DFT results

## a-Fe₆₂B₂₈Si₁₀
r2SCAN results
remark: a learned potential made the glass; this method failed its lab check
lattice thermal conductivity κL at 300 K: 0.85 W/m·K

## tetragonal LaMg₆Si₂ (space group P4/mmm, tetragonal)
r2SCAN results
unscreened plasma energy of the conduction electrons: 3.83 eV
lowest volume plasmon energy Ep: 12.69 eV
plasmonic quality factor −ε1/ε2 at 633 nm: 0.32
absorptance averaged over the solar spectrum in the opaque limit: 32 %
VLT (10 nm film): 17 %
spectral width of the hyperbolic regime: 0.00 eV

## monoclinic F₇MoNa₃ (space group Cm, monoclinic)
r²SCAN+U results
electric field gradient Vzz at Mo: -8.15 ×10²¹ V/m²
electric field gradient asymmetry η at the molybdenum nucleus: 0.68
size of the Mo NMR quadrupolar coupling CQ: 4.34 MHz
maximum molybdenum nuclear quadrupole resonance (NQR) frequency: 1.21 MHz

## orthorhombic AlCu₃ (space group Pmmn, orthorhombic)
r2SCAN results
average on-site IFC (Cu): 110 N/m
average on-site IFC (Al): 124 N/m

## trigonal Cl₆KLiPa (space group P-31c, trigonal)
r²SCAN+rVV10 results
net magnetization: 0.1 Bohr magnetons per atom

## Al (111) bonded to β-gallia-type Al₂O₃ (100)
r²SCAN+rVV10 results
remark: this method failed a lab check: a work of adhesion's change between two substrates
ideal work of separation (W_sep): 0.35 J m⁻²
min(W_sep, 2γ_metal): 0.35 J m⁻²
contact angle: 131 degrees
experimental value: Al on Al2O3: work of adhesion 0.95 J/m² (liquid metal, sessile drop)

## monoclinic Ca₆Nb₅S₁₆ (space group Cm, monoclinic), spin polarization neglected
r2SCAN results
mass per unit volume: 3.44 g/cm3
cohesive energy (E_coh): 5.08 eV per atom
electronic density of states at the Fermi level N(EF): 0.616 per eV per atom

## Mg5Ni3 (space group C2/c)
r2SCAN results
volume-normalised absorption cross-section of a small spherical particle in water over 400–700 nm: 15 μm²/μm³
volume-normalised absorption cross-section of a small spherical particle in water over 700–1350 nm: 4.6 μm²/μm³

## tetragonal neptunium diarsenide (space group P4/nmm, tetragonal)
r2SCAN results
maximum sphere-projected spin moment: 3.11 μ_B
experimental value: ordered moment 1.45 μB (ZrSiS type, for Np)

## tetragonal CuInTi₂ (space group I4/mmm, tetragonal)
r2SCAN results
plasma energy: 2.12 eV
Fermi velocity vF (rms): 2.78 ×10⁵ m/s
ρλ: 32.9 ×10⁻¹⁶ Ω m²
lowest Drude plasma frequency: 1.46 eV
Drude plasma energy (maximum over directions): 2.38 eV
ρ0λ along the best axis: 27.5 ×10⁻¹⁶ Ω m²

## tetragonal FeGaZr₄ (space group P4/mcc, tetragonal)
r2SCAN results
net magnetization: 0.2 Bohr magnetons per atom

## orthorhombic Ag₅La₆Mg (space group Immm, orthorhombic)
r2SCAN results
unscreened plasma energy of the conduction electrons: 3.61 eV
lowest principal unscreened plasma frequency: 3.29 eV
lowest volume plasmon energy Ep: 10.78 eV
plasmonic quality factor −ε1/ε2 at 633 nm: 0.32
absorptance averaged over the solar spectrum in the opaque limit: 40 %
VLT (10 nm film): 32 %

## monoclinic CoMg₂Na₃O₆ (space group C2/m, monoclinic)
r²SCAN+U results
electron effective mass along [010]: 2.4 m_e
effective electron mass in the a direction: 4.2 m_e

## monoclinic Pd₇SeTe₈ (space group C2/m, monoclinic), middle dopant pair
PBEsol results
remark: doubtful: the cell, or its vacuum, may be too small for this result
energy change ΔE on forming the pair from isolated defects: -0.111 eV

## BaCoTe2O8 (space group C2/m)
HSE06 results
calculated E_gap: 2.5 eV

## α-LaS2 (space group P21/c), holes
r²SCAN + SOC results
remark: The undoped crystal's own electrons and holes change the coefficient by 10 μV/K or more up to 10¹⁸ per cm³ at 900 K, and the second set's often at heavier doping and lower temperature too. Those values hang on the gap, and on giving electrons and holes the same relaxation time. r2SCAN usually makes a gap too narrow. HSE06 gives these bands a gap of 1.33 eV
Seebeck coefficient at 900 K and a carrier concentration of 1e+18 cm⁻³: 560 uV/K
Seebeck coefficient at 900 K and a carrier concentration of 1e+19 cm⁻³: 492 uV/K
Seebeck coefficient at 900 K and a carrier concentration of 1e+20 cm⁻³: 295 uV/K
Seebeck coefficient at 900 K and a carrier concentration of 1e+21 cm⁻³: 102 uV/K

## cubic Cs₂InCmI₆ (space group Fm-3m, cubic)
r²SCAN+rVV10 results
energy above the convex hull: 60 meV/atom
cohesive energy (E_coh): 3.11 eV per atom
mass per unit volume: 4.61 g/cm3
net magnetisation: 7 μB per formula unit
formation enthalpy with spin-orbit coupling: -1.384 eV per atom

## monoclinic I₆Sn₂Sr (space group C2/m, monoclinic)
r²SCAN+rVV10 shifted to the HSE06 gap results
direct absorption onset at α = 1 μm⁻¹: 2.91 eV
calculated E_onset − Eg: 0.08 eV
direct absorption onset at α = 10 μm⁻¹: 3.44 eV
absorption coefficient at 589 nm from direct transitions: 0.00 per μm
maximum theoretical PV efficiency for a 0.5-micrometer-thick absorber (direct absorption only): 5.4 %

## Sc4Ta2Ge3C3 (space group C2/c)
r2SCAN results
E_form: -0.8 eV per atom

## monoclinic AsBiBr₂Ca₄ (space group P2/m, monoclinic)
r²SCAN+rVV10 results
minimum calcium–arsenic bond distance d_min: 2.91 Å
minimum calcium–bismuth bond distance d_min: 3.04 Å
minimum calcium–bromine bond distance d_min: 3.18 Å

## tetragonal barium hydride bromide (space group P4/nmm, tetragonal), free holes
HSE06 + SOC results
Seebeck coefficient at 600 K and a carrier concentration of 1e+18 cm⁻³: 616 uV/K
Seebeck coefficient at 600 K and a carrier concentration of 1e+19 cm⁻³: 418 uV/K
Seebeck coefficient at 600 K and a carrier concentration of 1e+20 cm⁻³: 229 uV/K
Seebeck coefficient at 600 K and a carrier concentration of 1e+21 cm⁻³: 93 uV/K

## trigonal Mn₂O₈Zn (space group P-3, trigonal)
HSE06 results
calculated E_gap: 2.8 eV

## cubic AlCoRh₂ (space group Fm-3m, cubic)
rMS-RPBEl results
remark: doubtful: it includes the strain energy of another functional's geometry
E_form: -0.6 eV per atom

## triclinic Cr₂Li₂N₈OSr₆ (space group P-1, triclinic)
r2SCAN results
hole effective mass at 8° from [1−10]: 1.5 m_e
hole effective mass at 14° from [011]: 4.6 m_e
hole effective mass at 7° from [11−1]: 7.9 m_e